Calculated properties

HfAs2S2 [R-3m, No. 166] (temperature: 300) was studied in HSE06+D3, where its relative contribution of four-phonon processes to the scattering of heat-carrying modes at 300 K, from the Boltzmann transport equation with HSE06 equals 14.0 % and its κ-weighted median phonon MFP (HSE06, BTE, 300 K) equals 85.6 nm.

TiSi4C5 [I-4, No. 82] was studied in r²SCAN (remark: doubtful), where its harmonic mean of the directional hole effective masses equals 1.183 mₑ.

Within r2SCAN+rVV10 with HSE06 band edges, a Fe-on-Zn substitution (Fe_Zn) in Cd3ZnTe4 [I-42m, No. 121] is found to have a transition level ε(+/0) measured from the VBM of 0.45 eV, a transition level ε(+/0) measured down from the CBM of 1.26 eV, a transition level ε(0/−) measured from the VBM of 1.64 eV and a transition level ε(0/−) measured down from the CBM of 0.07 eV.

As measured, unstrained CaO (phase not stated) has an electron mass of 0.5 m_e (700 K, Hall mobility). CaO (-1.2% isotropic strain within the (110) plane) was studied in PBEsol (remark: doubtful), where its electron effective mass m* equals 0.54 mₑ.

AsTeSe [C2/m, No. 12] was studied in HSE06, where its calculated bandgap energy equals 0.65 eV.

TiNbSe5 [P-1] was studied in r2SCAN+rVV10, where its ρ equals 5.69 g/cm^3, its decomposition energy ΔEd (compound minus competing phases) equals 29 meV per atom, its E_coh equals 4.59 eV atom⁻¹ and its DOS at the Fermi level equals 0.13 per eV per atom.

amorphous Be2Ga2O5 on 4H-SiC was studied in r2SCAN with hybrid band edges (remark: a learned potential made the glass), where its valence-band offset (4H-SiC minus Be2Ga2O5) equals 2.873 eV.

Sb4MnSe8 [R-3m] (+2.4% biaxial strain in the (0001) plane) was studied in r²SCAN, where its volume equals 27.1 Å^3/atom.

Within r²SCAN, Ag5ClF4 [I4/m, No. 87] is found to have an average Bader charge of Ag of 0.72 e, an average Bader charge of Cl of -0.56 e and an average Bader charge of F of -0.76 e.

O on N's site next to P on Si's site in β-Si3N4 [P63/m] was studied in r²SCAN (remark: some electrons of O_N–P_Si(-4) may be the host's own; O_N–P_Si(-4) may not be converged), where its metastable transition level ε(3−/4−) measured from the VBM equals 4.29 eV.

Within r2SCAN+rVV10, the (100) surface of Na3SbSe3 [P2_13, No. 198] (remark: about 0.6 eV more on a face of like energy) is found to have a surface electron affinity at the semilocal level of 2.61 eV and a surface semilocal ionization energy of 4.93 eV.

Au8InGa2 [C2/m, No. 12] was studied in r²SCAN, where its average atomic basin volume of gold from Bader analysis equals 19.7 Å^3, its average atomic basin volume of indium from Bader analysis equals 17.1 Å^3 and its average atomic basin volume of gallium from Bader analysis equals 12.2 Å^3.

CsRbNaAs [P6_3mc, No. 186] was studied in HSE06, where its a-axis lattice constant equals 5.419 Å, its cell parameter along the c axis equals 12.35 Å, its ρ equals 3.344 g/cm^3, its mean nearest-neighbor separation equals 3.399 Å, its shortest Rb–X distance (X in the first shell) equals 3.603 Å and its largest Rb–ligand distance in the first coordination shell equals 4.386 Å.

Within HSE06, the (100) surface of RbHS [Cmcm, No. 63] (thickness t = 4.9 Å) is found to have a surface ionization potential (IP) of 5.30 eV.

RbCl3 [P-1, No. 2] was studied in HSE12s (remark: doubtful: differences from other cells or methods may come from unequal k-meshes, smearings or other settings), where its calculated bandgap energy equals 3.59 eV.

Within r²SCAN, ε-GaTe is found to have a powder d_eff of 37.6 pm/V, a maximum SHG coefficient d for parallel pump and harmonic polarizations of 54.5 pm/V and a Miller coefficient of 0.087 pm/V.

Hole carriers in MgSb2Se4 [C2/m, No. 12] was studied in r2SCAN with spin–orbit coupling (remark: The undoped crystal's own electrons and holes change the coefficient by 10 μV/K or more up to 10¹⁸ per cm³ at 900 K, and the second set's often at heavier doping and lower temperature too. Those values hang on the gap, and on giving electrons and holes the same relaxation time. r2SCAN usually makes a gap too narrow. HSE06 gives these bands a gap of 1.21 eV), where its S at carrier concentration 1e+18 cm⁻³ and T = 300 K equals 485 uV/K, its S at carrier concentration 1e+19 cm⁻³ and T = 300 K equals 288 uV/K, its S at carrier concentration 1e+20 cm⁻³ and T = 300 K equals 108 uV/K and its S at carrier concentration 1e+21 cm⁻³ and T = 300 K equals 46 uV/K.

Cs6CaF8 [R-3, No. 148] was studied in r²SCAN, where its calculated smallest direct gap equals 6.18 eV.

Within PBEsol, CaBiBO4 [C2/m, No. 12] is found to have a harmonic mean of the directional hole effective masses of 1.056 mₑ.

Ca2SbBr [C2/c, No. 15] was studied in r2SCAN with spin–orbit coupling, where its r2SCAN gap with SOC equals 1.25 eV.

A Ge self-interstitial (Ge_i) in Sr3GeO5 [P4/ncc, No. 130] was studied in r2SCAN with HSE06 band edges (remark: further charges may be stable), where its no-phonon line energy for hole trapping by the defect in charge state 0 equals 2.68 eV, its Franck–Condon shift for hole capture at charge 0 equals 1.51 eV, its mean phonon energy of the q → q + 1 hole-capture transition with q = 0 equals 39 meV, its Eem (radiative h⁺ capture, initial charge 0) equals 1.17 eV and its photoluminescence linewidth at 300 K for recombination of a valence-band hole with the defect in charge state 0 equals 0.72 eV.

CrIrTe4 [C2/m, No. 12] was studied in r2SCAN+rVV10, where its formation energy from the elements equals -0.30 eV atom⁻¹.

Within r²SCAN, Pd8In2Al [Immm] is found to have a volume-specific absorption cross-section σ_abs/V of a small sphere in H₂O (400–700 nm) of 22 μm²/μm³ and a volume-specific absorption cross-section σ_abs/V of a small sphere in H₂O (700–1350 nm) of 4.7 μm²/μm³.

Within r2SCAN+rVV10, CrPSe2S2 [C2/m, No. 12] is found to have a bulk modulus of 30 GPa.

CdAlSbSe [R3m] (-3% biaxial strain in the (0001) plane, other dimensions held) was studied in HSE06, where its frequency of the lowest Γ-point optical mode (negative values denote imaginary frequencies) equals 41.48 cm-1.

KTlPu2Br8 [P2/m] was studied in r2SCAN+rVV10 shifted to the HSE06 gap, where its long-wavelength refractive index equals 1.79, its ε_inf equals 3.20, its refractive index at 589 nm equals 1.82, its zero-frequency electronic birefringence Δn(0) equals 0.099, its birefringence at a wavelength of 589 nm equals 0.110 and its Abbe number equals 32.

Zr3ZnC2 [P6_3/mmc, No. 194] was studied in r²SCAN, where its formation energy from the elements equals -0.75 eV atom⁻¹.

Within r²SCAN, NaAg2F3 [Pmmn] is found to have a hole effective mass along c of 1.1 mₑ, a mh* along a of 5.4 mₑ and a hole effective mass along b of 18 mₑ.

Within r2SCAN+U, Cu4CoBr6F [Cm, No. 8] is found to have a net magnetization of 0.080 T and a spin polarization P at the Fermi energy of 100 %.

Within rVV10, a neutral Se vacancy (site 1 of 5) in Hf4TiSe10 [P-3m1] (45-atom cell) is found to have a density of electronic states g(E) within roughly 0.4 eV on either side of the Fermi level of 0.350 states/eV per atom.

TiAuAl [P6_3/mmc, No. 194] was studied in r²SCAN, where its bulk modulus equals 137 GPa.

BaCaGa [P4/nmm, No. 129] was studied in PET-OMAD-S (machine-learned potential) (remark: without LO-TO splitting), where its highest Γ-point phonon frequency equals 174 cm-1.